Calculated properties

r2SCAN+U run on CaCrTi(PO4)3 (R3c) finished: calculated minimum direct energy gap = 2.62 eV
DFT-PBEsol run on NaRhSe2 (R-3m) (remark: doubtful) finished: static dielectric constant ε0 = 18.8
DFT (r2SCAN) run on SrRu2IrGa4 (R-3m) finished: zz component of the Sr electric-field-gradient tensor in its principal axis system = -1.74 ×10²¹ V/m², EFG asymmetry parameter η at the Sr site = 0.00, size of the Sr NMR quadrupolar coupling CQ = 12.9 MHz, highest Sr NQR frequency = 2.14 MHz, zz component of the Ru electric-field-gradient tensor in its principal axis system = 1.05 ×10²¹ V/m², EFG asymmetry parameter η at the Ru site = 0.00
DFT-PBEsol run on Rh2PtGa (P4/mmm) finished: elastic stiffness coefficient c13 = 224.2 GPa, elastic stiffness coefficient c33 = 304.9 GPa, elastic stiffness coefficient c44 = 141.8 GPa, Drude ħω_p (rms average over x, y and z) = 5.569 eV, ab-plane unscreened plasma frequency = 5.344 eV, free-carrier plasma energy in the c direction = 5.992 eV
DFT (LDA) run on Hf5TaC4 (C2/m) finished: volume = 13.8 Å³ per atom
DFT (r2SCAN) run on Sc4NiPd2 (R-3m) finished: ρ × λ (worst axis) = 16.1 ×10⁻¹⁶ Ω m²
PET-MAD-S 1.6 (machine-learned potential) run on PbFCl-type LaSeF (P4/nmm) finished: elastic stiffness coefficient c44 = 31.96 GPa, VRH Poisson's ratio = 0.317, speed of sound (longitudinal, polycrystalline) = 4.462 km/s, transverse elastic wave velocity in the polycrystal = 2.308 km/s, Debye temperature from elastic constants = 280.2 K
DFT (r2SCAN) run on YSiBO5 (P31) finished: largest electro-optic tensor element rij = 0.76 pm/V, (n³r)_max = 4.36 pm/V, maximum electro-optic figure of merit n³r/ε (ε along the field) = 0.45 pm/V
r2SCAN+rVV10 shifted to the HSE06 gap run on CsErZnTe3 (Cmcm) finished: n∞ = 2.53, clamped-ion dielectric permittivity ε(∞) = 6.39, n at 589 nm = 2.80, double refraction at long wavelengths = 0.170, optical birefringence at 589 nm = 0.303, direct absorption edge (α = 1 μm⁻¹) = 2.32 eV
r2SCAN+SOC run on Sn5Si2C (P3m1), at 2 GPa finished: volume = 25.4 Å³ per atom
r2SCAN+rVV10 run on ZnMnTe2 (R3m) finished: shear modulus of elasticity = 17 GPa, Young's modulus = 46 GPa
DFT (r2SCAN) run on HfTi4Sn (P6/mmm) finished: elastic constant C11 = 199 GPa, elastic constant C12 = 58.2 GPa, elastic constant C13 = 47.9 GPa, elastic constant C33 = 281 GPa, elastic constant C44 = 43.8 GPa
hybrid DFT (HSE06) run on bixbyite In2O3 (Ia-3), N on O's site next to Ti on In's site (remark: shallow levels aren't counted) finished: q_min (most negative stable charge) = 0 e
DFT (r2SCAN) run on GeB3 (Imma) finished: Froehlich coupling parameter of the electron polaron = 0.199, electron-polaron binding energy Eb = 6.7 meV, polaron mass for electrons = 0.55 m₀, ⟨ħω_LO⟩ = 34 meV
DFT (r2SCAN) run on LaAlF6 (Fm-3m) finished: shear modulus of elasticity = 32.5 GPa, Young's modulus = 86.7 GPa, Poisson's ratio = 0.33, theoretical density = 3.27 g/cc, bulk modulus = 87.0 GPa, universal anisotropy index A^U = 7.0
r2SCAN+rVV10 run on Cs2ReO2S2 (C2/c) finished: magnetic moment = 0.00 μB per atom
DFT (r2SCAN) run on LaPdIn2 (Cmcm) finished: interband imaginary permittivity ε″ at 0.5 eV = 48, interband imaginary permittivity ε″ at 0.75 eV = 41, interband imaginary permittivity ε″ at 1 eV = 27, interband imaginary permittivity ε″ at 1.25 eV = 26, interband imaginary permittivity ε″ at 1.5 eV = 26, interband imaginary permittivity ε″ at 2 eV = 24
DFT (r2SCAN) run on Cd3SnZnSe5 (R3m) finished: volume = 22.9 Å³ per atom
DFT (r2SCAN) run on MnFe (C2/m) finished: volume = 13.0 Å³ per atom
DFT (r2SCAN) run on TiZn (Fd-3m), (110) surface finished: surface energy γ = 1.74 J/m²
DFT (r2SCAN) run on Sc12Cu6Ga (Im-3) finished: Sc 3d orbital occupancy per atom = 1.9, occupied Sc 3d band center relative to the Fermi level = -1.52 eV, Cu 3d orbital occupancy per atom = 9.7, occupied Cu 3d band center relative to the Fermi level = -3.84 eV, Ga 4s orbital occupancy per atom = 1.3, occupied Ga 4s band center relative to the Fermi level = -6.56 eV
r2SCAN+U run on SrCu2(BO3)2 (I-42m) finished: E_above_hull = 23 meV/atom, theoretical density = 4.08 g/cc [experiment: density = 4.1 g/cm³ (tetragonal)]
DFT-PBEsol run on GaAl2Sb3 (C222) finished: lowest q = 0 optical phonon frequency ν_opt (minus sign if imaginary) = 54.91 cm⁻¹, lattice thermal conductivity at 300 K, averaged over x, y and z = 29.11 W/mK, κl,avg (300 K, no isotope scattering) = 29.62 W/mK
DFT (r2SCAN) run on KLi4Pd3F12 (Im-3) (remark: may be too low, without LO-TO splitting) finished: upper limit of the phonon spectrum = 555 cm⁻¹